Calculations on hexagonal Ge2NbNi3 [P63/mmc] with DFT-PBEsol yield a unit-cell volume of 152.5 Å³, a number of atoms in the cell of 12 and a volume per atom of 12.71 Å³.
Calculations on tetragonal ordered Mg0.5Zn0.5S [I-42d] with DFT (LDA) yield a unit-cell volume of 321.8 Å³ and a number of atoms in the cell of 16.
Calculations on triclinic Er6I10Ni [P-1] with r2SCAN+rVV10 yield a unit-cell volume of 597.2 Å³, a number of formula units Z of 1 and a volume per atom of 35.13 Å³.
Calculations on orthorhombic AuInNi [Imma] with DFT (r2SCAN) yield a unit-cell volume (Z = 4) of 220.2 Å³.